Formula & Symmetry & Theory & Mixing enthalpy with respect to P63mc ZnO and P63mc MgO [meV per atom] \\
\hline
monoclinic MgZnO2 & Cm & rigid-ion Morse (force field) & 0.173 \\